First-principles data

PBEsol run on Pt2CuGa in #65 finished: electronic density of states near the Fermi level (within about 0.2 eV) = 0.306 states/eV per atom, avg. Fermi velocity vF = 7.562 10⁵ m/s, G_Hill = 71.60 GPa, VRH Young's modulus = 193.6 GPa, direction-averaged ωp = 6.081 eV, bulk resistivity × MFP, directional mean = 10.71 10⁻¹⁶ Ω m²